We ran HSE06+SOC on CB electrons in Ba$_3$AlSb$_3$ (space group Cmce, #64) and found that its maximum PF/τ at 300 K with a Seebeck coefficient of at least 100 μV/K in magnitude is 2.9 ×10¹⁰ W/(m K² s).
When CB electrons in C$_2$H$_8$NNaO$_6$P$_2$ (space group P$\bar{1}$, #2) is calculated with HSE06+SOC, the maximum power factor per unit relaxation time (PF/τ) at 300 K is 3.7 ×10¹⁰ W/(m K² s), the maximum power factor per unit relaxation time (PF/τ) at 600 K is 10 ×10¹⁰ W/(m K² s) and the maximum power factor per unit relaxation time (PF/τ) at 900 K is 18 ×10¹⁰ W/(m K² s).